Calculated properties

[r2SCAN meta-GGA] Ga9In2Sn (P4/mmm): formation energy relative to the convex hull = 160 meV/atom, cohesive energy E_c = 2.64 eV per atom, electronic density of states at the Fermi level N(E_F) = 0.39 per eV per atom, unenhanced Sommerfeld coefficient γ = 11.2 mJ/(mol K²), crystallographic density D_x = 6.66 g/cc, formation energy with SOC = 0.161 eV per atom
[r²SCAN+rVV10] Y4NBr3Cl2 (C2/m): formation energy relative to the convex hull = 43 meV/atom, cohesive energy E_c = 4.93 eV per atom, electronic density of states at the Fermi level N(E_F) = 0.07 per eV per atom, unenhanced Sommerfeld coefficient γ = 1.6 mJ/(mol K²), crystallographic density D_x = 4.70 g/cc